We ran PW91 on ZrTiSi2 in Pmn21 and found that its conventional cell volume is 131.9 Å³ and its number of formula units Z is 2.
When Co7Ru in Im-3m is calculated with SevenNet-l3i5 (machine-learned potential), the conventional cell volume (16 atoms) is 177.8 Å³.
When Mg2CdSc6In3 in C2/m is calculated with PET-OMat-S (machine-learned potential), the conventional cell volume is 540.7 Å³ and the number of formula units Z is 2.
When ordered MoS1.5Se0.5 in Pmc21 is calculated with HSE06+D3, the conventional cell volume is 219.3 Å³, the number of atoms in the cell is 12 and the volume per atom is 18.28 Å³.
We ran HSE06 on K2AuBr2Cl2 in Cmmm and found that its conventional cell volume (Z = 2) is 459.8 Å³ and its volume per atom is 32.84 Å³.
When Co4Rh5 in I4/mmm is calculated with r2SCAN, the conventional cell volume (Z = 2) is 230.6 Å³ and the volume per atom is 12.81 Å³.
When Ba3Sc4O9 in R-3m is calculated with LDA, the conventional cell volume (hexagonal axes, Z = 3) is 659.4 Å³.
We ran r2SCAN+rVV10 on C26H36N2O4 in P-1 and found that its conventional cell volume is 554.2 Å³ and its number of atoms in the cell is 68.
When Sc2CdGa in Fm-3m is calculated with HSE06, the conventional cell volume is 325.1 Å³ and the number of formula units Z is 4.
When NbWB3 in Cmcm is calculated with r2SCAN, the conventional cell volume is 193.2 Å³, the number of formula units Z is 4 and the volume per atom is 9.660 Å³.
When Ta2Mo4CrWN4 in I4mm is calculated with SevenNet-l3i5 (machine-learned potential), the conventional cell volume is 291.5 Å³ and the number of formula units Z is 2.
When KBi2 in Fd-3m is calculated with PBEsol, the conventional cell volume is 832.3 Å³ and the number of atoms in the cell is 24.
We ran r2SCAN on Al2Ge in Imma and found that its conventional cell volume is 668.5 Å³ and its number of atoms in the cell is 36.
We ran r2SCAN on Li2CuVO4 in Pmn21 and found that its conventional cell volume (Z = 2) is 172.6 Å³.
When Mg4NbSO4 in I4/m is calculated with MACE-MPA-0 (machine-learned potential), the conventional cell volume is 232.5 Å³ and the number of formula units Z is 2.
We ran r2SCAN+rVV10 on SrAgSF in P4/nmm and found that its conventional cell volume (Z = 2) is 148.0 Å³.